crystal & space group & case & theory & remark & result \\
\hline
Li5La5Si4N12 & P-4b2 & Mg on Li's site, site 2c at 0 0.5 0 & DFT-HSE06 & further charges may be stable & (0/+) charge transition level above the VBM 3.48 eV; donor ionization energy (0/+) 0.06 eV \\
cubic Cu$_3$La$_3$As$_4$ & I$\bar{4}$3d & - & DFT-r2SCAN & - & elastic shear modulus 46.8 GPa; E 118 GPa; negative ratio of transverse to axial strain 0.26; ρ$_{calc}$ 7.16 g/cm^3; bulk modulus 83.2 GPa; A^U 0.04 \\
Fe3Al & P2/m & - & DFT-r2SCAN & - & mean Bader atomic volume of iron 13.2 Å³; mean Bader atomic volume of aluminum 9.3 Å³ \\
Ba2MnI6 & P21/c & - & r2SCAN+U+rVV10 & - & nearest-neighbour bond length d(Mn–I) 2.86 Å; nearest-neighbour bond length d(Ba–I) 3.45 Å \\
trigonal Y$_3$AsP$_2$ & P$\bar{3}$m1 & - & DFT-r2SCAN & - & Im ε$_{inter}$ at ħω = 3 eV 9.3; Im ε$_{inter}$ at ħω = 5 eV 8.9 \\
monoclinic AlGa$_3$InP$_5$ & Cm & (010) slab, 3.9 Å slab & DFT-r2SCAN & - & surface formation energy 0.69 J m⁻² \\
orthorhombic lanthanum(III) selenide & Fddd & - & DFT-PBEsol & - & average volume per atom 33.9 Å³/atom \\
Zr2Mn2GaGeC2 & P3m1 & 2 + 2 superlattice & DFT-PBEsol & - & magnetic moment per atom 0.30 μB per atom \\